Calculations on the 237Np Mössbauer parameters of rhombohedral HgIn2NpBr6 [R3, No. 146] with DFT (r2SCAN) yield a δ_IS (Np, rel. to NpAl2) of -1 mm/s.
Calculations on the 237Np Mössbauer parameters of rhombohedral Rb3Y3NpTe8 [R-3m, No. 166] with r2SCAN+rVV10 yield a δ_IS (Np, rel. to NpAl2) of 4 mm/s.
With DFT (r2SCAN), we obtain for the 237Np Mössbauer parameters of orthorhombic SrNiNpS3 [Cmcm, No. 63] a δ_IS (Np, rel. to NpAl2) of 8 mm/s.
With DFT (r2SCAN), we obtain for the 237Np Mössbauer spectrum of BiNiNpO6 [P-31c] a δ_IS (Np, rel. to NpAl2) of -80 mm/s.